Sn2Al3AuCa3 [P-62m, hexagonal] was studied in r2SCAN, where its average Ca Bader charge equals 1.35 e, its average Au Bader charge equals -2.69 e, its average Al Bader charge equals 0.78 e and its average Sn Bader charge equals -1.85 e.
Within r2SCAN, TbAg2In [Fm-3m] is found to have an average Tb Bader charge of 1.53 e, an average Ag Bader charge of -0.72 e and an average In Bader charge of -0.10 e.
Within r2SCAN+rVV10, NpI2Cl3 [Imm2, orthorhombic] is found to have an average Np Bader charge of 2.16 e, an average I Bader charge of -0.26 e and an average Cl Bader charge of -0.55 e.
Within r2SCAN+rVV10, C9H12O3S [P21] is found to have an average C Bader charge of 0.24 e, an average H Bader charge of 0.10 e, an average O Bader charge of -1.19 e and an average S Bader charge of 0.22 e.
Within r2SCAN+U, SnMnGeO6 [P4_2nm, tetragonal] is found to have an average Mn Bader charge of 2.07 e, an average Sn Bader charge of 2.63 e, an average Ge Bader charge of 2.57 e and an average O Bader charge of -1.21 e.
Ca(HSeO3)2·H2O [P-1, triclinic] was studied in r2SCAN, where its average Ca Bader charge equals 1.67 e, its average H Bader charge equals 0.64 e, its average Se Bader charge equals 2.08 e and its average O Bader charge equals -1.20 e.
AlAg4 [I4/m, tetragonal] was studied in r2SCAN, where its average Ag Bader charge equals -0.26 e and its average Al Bader charge equals 1.02 e.
ordered Rb1.5Li1.5Sb [R-3m, rhombohedral] was studied in r2SCAN+rVV10, where its average Rb Bader charge equals 0.73 e, its average Li Bader charge equals 0.85 e and its average Sb Bader charge equals -2.36 e.
CrCd2LiF8 [Cmmm, orthorhombic] was studied in r2SCAN+U, where its average Li Bader charge equals 0.93 e, its average Cd Bader charge equals 1.53 e, its average Cr Bader charge equals 2.07 e and its average F Bader charge equals -0.76 e.
OsLi2CsBr8 [P-1, triclinic] was studied in r2SCAN+rVV10, where its average Cs Bader charge equals 0.86 e, its average Li Bader charge equals 0.89 e, its average Os Bader charge equals 1.26 e and its average Br Bader charge equals -0.49 e.
Zr6AuBi [I4/mmm] was studied in r2SCAN, where its average Zr Bader charge equals 0.51 e, its average Au Bader charge equals -1.74 e and its average Bi Bader charge equals -1.32 e.
Within r2SCAN, W2TlKO8 [C2/c, monoclinic] is found to have an average K Bader charge of 0.89 e, an average Tl Bader charge of 1.80 e, an average W Bader charge of 3.09 e and an average O Bader charge of -1.11 e.